formula & space group & functional & result \\
\hline
MgAu2F8 & I-4 & r²SCAN with spin–orbit coupling & valence-band spin splitting 18 meV; valence-band spin-splitting constant 0.12 eV Å; spin-orbit-induced spin splitting in the conduction band 0.00 meV \\
Ba2Sr2Bi2S & I4/mmm, No. 139 & r²SCAN with spin–orbit coupling & valence-band spin splitting 0.00 meV; valence-band spin-splitting constant 0.00 eV Å; spin-orbit-induced spin splitting in the conduction band 0.00 meV; linear spin-splitting coefficient of the conduction band 0.00 eV Å \\
Ba3La2(CO3)5F2 & C2/m & r²SCAN with spin–orbit coupling & valence-band spin splitting 0.00 meV; valence-band spin-splitting constant 0.00 eV Å; spin-orbit-induced spin splitting in the conduction band 0.00 meV; linear spin-splitting coefficient of the conduction band 0.00 eV Å \\
K3La3PtO8 & R-3m, No. 166 & r²SCAN with spin–orbit coupling & valence-band spin splitting 0.00 meV; valence-band spin-splitting constant 0.00 eV Å; spin-orbit-induced spin splitting in the conduction band 0.00 meV; linear spin-splitting coefficient of the conduction band 0.00 eV Å \\
Cs2ReH9 & P-62m & r²SCAN with spin–orbit coupling & valence-band spin splitting 12 meV; valence-band spin-splitting constant 0.12 eV Å; spin-orbit-induced spin splitting in the conduction band 0.00 meV \\
Ra2PdO3 & Immm, No. 71 & r²SCAN with spin–orbit coupling & valence-band spin splitting 0.00 meV; valence-band spin-splitting constant 0.00 eV Å; spin-orbit-induced spin splitting in the conduction band 0.00 meV; linear spin-splitting coefficient of the conduction band 0.00 eV Å \\
lanthanum formate & R3m, No. 160 & r²SCAN with spin–orbit coupling & valence-band spin splitting 3 meV; spin-orbit-induced spin splitting in the conduction band 0.00 meV; linear spin-splitting coefficient of the conduction band 0.06 eV Å \\
RbAgSO4 & P31c & r²SCAN with spin–orbit coupling & valence-band spin splitting 1 meV; spin-orbit-induced spin splitting in the conduction band 0.00 meV \\
CsSnIF2 & Pm & r²SCAN with spin–orbit coupling & valence-band spin splitting 100 meV; valence-band spin-splitting constant 0.56 eV Å; spin-orbit-induced spin splitting in the conduction band 24 meV; linear spin-splitting coefficient of the conduction band 0.62 eV Å \\
Zn4OF6 & P42/nmc, No. 137 & r²SCAN with spin–orbit coupling & valence-band spin splitting 0.00 meV; valence-band spin-splitting constant 0.00 eV Å; spin-orbit-induced spin splitting in the conduction band 0.00 meV; linear spin-splitting coefficient of the conduction band 0.00 eV Å \\
HgCdPCl2 & C2/m, No. 12 & r²SCAN with spin–orbit coupling & valence-band spin splitting 0.00 meV; valence-band spin-splitting constant 0.00 eV Å; spin-orbit-induced spin splitting in the conduction band 0.00 meV; linear spin-splitting coefficient of the conduction band 0.00 eV Å \\
KIn2Br3 & I4/mmm & r²SCAN with spin–orbit coupling & valence-band spin splitting 0.00 meV; valence-band spin-splitting constant 0.00 eV Å; spin-orbit-induced spin splitting in the conduction band 0.00 meV; linear spin-splitting coefficient of the conduction band 0.00 eV Å \\
Sr5Ge2Te2 & Cmce, No. 64 & r²SCAN with spin–orbit coupling & valence-band spin splitting 0.00 meV; valence-band spin-splitting constant 0.00 eV Å; spin-orbit-induced spin splitting in the conduction band 0.00 meV; linear spin-splitting coefficient of the conduction band 0.00 eV Å \\
C17H16Br2N2 & P21 & r²SCAN with spin–orbit coupling & valence-band spin splitting 0.00 meV; spin-orbit-induced spin splitting in the conduction band 0.00 meV \\
RbKNa2Te2 & P4mm, No. 99 & r²SCAN with spin–orbit coupling & valence-band spin splitting 0.00 meV; spin-orbit-induced spin splitting in the conduction band 0.00 meV \\
Ca2B2O5 & P21/c & r²SCAN with spin–orbit coupling & valence-band spin splitting 0.00 meV; valence-band spin-splitting constant 0.00 eV Å; spin-orbit-induced spin splitting in the conduction band 0.00 meV; linear spin-splitting coefficient of the conduction band 0.00 eV Å \\
WMoS4 & Cmm2, No. 35 & r²SCAN with spin–orbit coupling & valence-band spin splitting 0.00 meV; spin-orbit-induced spin splitting in the conduction band 67 meV \\
SbSe2 & Cm & r²SCAN with spin–orbit coupling & valence-band spin splitting 24 meV; valence-band spin-splitting constant 0.62 eV Å; spin-orbit-induced spin splitting in the conduction band 14 meV; linear spin-splitting coefficient of the conduction band 0.66 eV Å \\
Rb2Zn2O3 & C2/m, No. 12 & r²SCAN with spin–orbit coupling & valence-band spin splitting 0.00 meV; valence-band spin-splitting constant 0.00 eV Å; spin-orbit-induced spin splitting in the conduction band 0.00 meV; linear spin-splitting coefficient of the conduction band 0.00 eV Å \\
C13H9NO4 & P-1, No. 2 & r²SCAN with spin–orbit coupling & valence-band spin splitting 0.00 meV; valence-band spin-splitting constant 0.00 eV Å; spin-orbit-induced spin splitting in the conduction band 0.00 meV; linear spin-splitting coefficient of the conduction band 0.00 eV Å \\
Cs5KF6 & C2/m & r²SCAN with spin–orbit coupling & valence-band spin splitting 0.00 meV; valence-band spin-splitting constant 0.00 eV Å; spin-orbit-induced spin splitting in the conduction band 0.00 meV; linear spin-splitting coefficient of the conduction band 0.00 eV Å \\
NaLa2AgSe4 & P2/m & r²SCAN with spin–orbit coupling & valence-band spin splitting 0.00 meV; valence-band spin-splitting constant 0.00 eV Å; spin-orbit-induced spin splitting in the conduction band 0.00 meV; linear spin-splitting coefficient of the conduction band 0.00 eV Å \\
CaAlSiO4F & C2/c, No. 15 & r²SCAN with spin–orbit coupling & valence-band spin splitting 0.00 meV; valence-band spin-splitting constant 0.00 eV Å; spin-orbit-induced spin splitting in the conduction band 0.00 meV; linear spin-splitting coefficient of the conduction band 0.00 eV Å \\
Li2(SH)(SeH) & Pm & r²SCAN with spin–orbit coupling & valence-band spin splitting 0.00 meV; spin-orbit-induced spin splitting in the conduction band 0.00 meV; linear spin-splitting coefficient of the conduction band 0.08 eV Å \\